Simulation summary

| crystal | space group | theory | remark | result |
|---|---|---|---|---|
| BGa3P3Sb | Amm2 | HSE06 | - | unit-cell volume (Z = 2) 316.3 Å³; volume per atom 19.77 Å³ |
| InNY3 | Pm-3m | PBEsol | - | unit-cell volume (Z = 1) 107.9 Å³ |
| Ga2In2N5Y | Immm | r2SCAN | - | unit-cell volume 236.2 Å³; number of atoms in the cell 20; volume per atom 11.81 Å³ |
| AlCo3Mn2 | Cmmm | r2SCAN | - | unit-cell volume 136.7 Å³; number of atoms in the cell 12 |
| C13H19NO2 | Cc | r2SCAN+rVV10 | - | unit-cell volume 1119 Å³; number of atoms in the cell 140; volume per atom 7.990 Å³ |
| BN3Zr4 | Pm-3m | r2SCAN | - | unit-cell volume (8 atoms) 101.0 Å³ |
| AuInNi2 | P4/mmm | PBEsol | - | unit-cell volume 56.59 Å³; number of atoms in the cell 4 |
| SnHf2S5Te | P3m1 | r2SCAN+D3(BJ) | - | unit-cell volume (Z = 1) 210.4 Å³ |
| BiCdCl6Cs | P312 | HSE06 | - | unit-cell volume (Z = 1) 332.1 Å³ |
| Cu2LaSc | Fm-3m | r2SCAN | - | unit-cell volume 333.5 Å³; number of formula units Z 4; volume per atom 20.84 Å³ |
| Ba2Cl6Zn | P2_1/c | r2SCAN+rVV10 | - | unit-cell volume (Z = 2) 462.8 Å³ |
| AlCd2KS4 | I-42m | r2SCAN+rVV10 | - | unit-cell volume (Z = 2) 380.8 Å³ |
| Fe4Mn5Pd | P4/mmm | PBEsol | - | unit-cell volume 113.8 Å³; number of atoms in the cell 10 |
| C40 VSi2 | P6222 | PET-MAD-S 1.6 (machine-learned potential) | - | unit-cell volume 111.3 Å³; number of formula units Z 3 |
| Ag2SnTe4Zn | I-42m | PBE | - | unit-cell volume (16 atoms) 537.9 Å³ |
| Ga4NbNi4 | P6_3/mmc | r2SCAN | - | unit-cell volume 244.3 Å³; number of atoms in the cell 18 |
| bixbyite In2O3 | Ia-3 | PET-OMAD-S (machine-learned potential) | - | unit-cell volume (80 atoms) 1052 Å³ |
| CNTaTi | P4/mmm | r2SCAN | - | unit-cell volume (Z = 1) 41.69 Å³ |
| Au5W | P-62m | r2SCAN | - | unit-cell volume (Z = 1) 102.5 Å³ |
| ordered Sn0.2Si0.3Ge0.5 | I-4m2 | PBEsol | - | unit-cell volume (20 atoms) 478.0 Å³ |
| CCa4I4 | I4/mmm | SevenNet-l3i5 (machine-learned potential) | - | unit-cell volume 536.2 Å³; number of atoms in the cell 18; volume per atom 29.79 Å³ |
| alpha2-AlTi3 | - | PBEsol | - | unit-cell volume (8 atoms) 129.1 Å³; volume per atom 16.13 Å³ |
| cubic perovskite BaFeO3 | - | PBEsol | - | unit-cell volume (5 atoms) 58.78 Å³; volume per atom 11.76 Å³ |
| chalcopyrite-type Sb2SnZn | - | r2SCAN | - | unit-cell volume 504.8 Å³; number of atoms in the cell 16; volume per atom 31.55 Å³ |
| AlF5Sn | Immm | MACE-MPA-0 (machine-learned potential) | - | unit-cell volume 218.6 Å³; number of formula units Z 2; volume per atom 15.62 Å³ |
| CuIr2Rh | Pmm2 | r2SCAN+SOC | - | unit-cell volume (Z = 1) 54.09 Å³ |
| InSn | Cmme | PBE | - | unit-cell volume (8 atoms) 223.6 Å³ |
| CaOs2O6 | P-31m | r2SCAN | - | unit-cell volume 116.0 Å³; number of atoms in the cell 9 |
| Ca2CoO6Os double perovskite | - | r2SCAN+U | - | unit-cell volume (Z = 2) 229.2 Å³ |
| InZr2 | Cmcm | r2SCAN | - | unit-cell volume 270.3 Å³; number of atoms in the cell 12; volume per atom 22.53 Å³ |
| CuP2VS6 | P2/c | r2SCAN+D3(BJ) | not the ground state | unit-cell volume (20 atoms) 378.1 Å³ |
| anatase O2Ti | - | PBE | - | unit-cell volume 140.4 Å³; number of formula units Z 4; volume per atom 11.70 Å³ |